* CsGaSe3 [P21/c], Cl on Se's site, site 4e at 0.5 0.67 0.69: r2SCAN+rVV10 with HSE06 band edges (remark: further charges may be stable) ZPL energy for electron capture by the +1 charge state 1.51 eV, configuration-coordinate crossing-point barrier for electron capture by the +1 charge state 0.03 eV
* apatite-type Ba₅V₃O₁₂F, fluorine on the oxygen site, site 12i at 0.09 0.35 0.58: r2SCAN with HSE06 band edges (remark: further charges may be stable) zero-phonon line for hole capture in charge state 0 3.84 eV, lattice reorganization energy λ (h⁺ capture, initial q = 0) 1.26 eV, mean energy of the phonons coupled to hole capture by a centre of charge 0 70 meV, Huang–Rhys factor S (lower bound, hole capture, q = 0) 18.0, classical barrier for nonradiative hole capture in charge state 0 1.31 eV, vertical emission energy for radiative hole capture by the 0 state 2.57 eV
* w-aluminum nitride, platinum interstitial defect: r2SCAN with HSE06 band edges (remark: further charges may be stable) ZPL energy for electron capture by the +1 charge state 3.79 eV, Franck–Condon shift for electron capture at charge +1 0.75 eV, avg. phonon energy (e⁻ capture at q = +1) 75 meV, S (Huang–Rhys, lower bound) for e⁻ capture at q = +1 10.1, configuration-coordinate crossing-point barrier for electron capture by the +1 charge state 3.06 eV, luminescence band maximum for radiative capture of an electron by the defect with charge +1 3.03 eV
* beta-Ga2O3 [C2/m], interstitial Pd: HSE06 (remark: further charges may be stable) ZPL energy for electron capture by the +2 charge state 2.13 eV, Franck–Condon shift for electron capture at charge +2 2.00 eV, avg. phonon energy (e⁻ capture at q = +2) 44 meV, S (Huang–Rhys, lower bound) for e⁻ capture at q = +2 45.0, configuration-coordinate crossing-point barrier for electron capture by the +2 charge state 0.00 eV
* rhombohedral MgGa₂Se₂S₂ [R3̄m, #166], vacant selenium site: r2SCAN+rVV10 with HSE06 band edges (remark: further charges may be stable) ZPL energy for electron capture by the +2 charge state 1.36 eV, Franck–Condon shift for electron capture at charge +2 0.83 eV, avg. phonon energy (e⁻ capture at q = +2) 14 meV, S (Huang–Rhys, lower bound) for e⁻ capture at q = +2 60.4, configuration-coordinate crossing-point barrier for electron capture by the +2 charge state 0.08 eV, luminescence band maximum for radiative capture of an electron by the defect with charge +2 0.53 eV
* hexagonal yttrium scandate (YScO₃) [P6₃cm, #185], magnesium at the scandium position: r2SCAN with HSE06 band edges ZPL energy for electron capture by the 0 charge state 3.88 eV, Franck–Condon shift for electron capture at charge 0 1.21 eV, avg. phonon energy (e⁻ capture at q = 0) 52 meV, S (Huang–Rhys, lower bound) for e⁻ capture at q = 0 23.4, configuration-coordinate crossing-point barrier for electron capture by the 0 charge state 1.47 eV, luminescence band maximum for radiative capture of an electron by the defect with charge 0 2.67 eV
* tetragonal yttrium niobate, yttrium on the niobium site: r2SCAN with HSE06 band edges (remark: further charges may be stable) ZPL energy for electron capture by the -1 charge state 4.28 eV, Franck–Condon shift for electron capture at charge -1 1.46 eV, avg. phonon energy (e⁻ capture at q = -1) 56 meV, S (Huang–Rhys, lower bound) for e⁻ capture at q = -1 26.0, configuration-coordinate crossing-point barrier for electron capture by the -1 charge state 1.36 eV, luminescence band maximum for radiative capture of an electron by the defect with charge -1 2.82 eV
* Ga2TeS2 [I41md], Ni on Ga's site: r2SCAN+rVV10 with HSE06 band edges ZPL energy for electron capture by the 0 charge state 2.19 eV, Franck–Condon shift for electron capture at charge 0 0.25 eV, avg. phonon energy (e⁻ capture at q = 0) 30 meV, S (Huang–Rhys, lower bound) for e⁻ capture at q = 0 8.5, configuration-coordinate crossing-point barrier for electron capture by the 0 charge state 3.70 eV, luminescence band maximum for radiative capture of an electron by the defect with charge 0 1.94 eV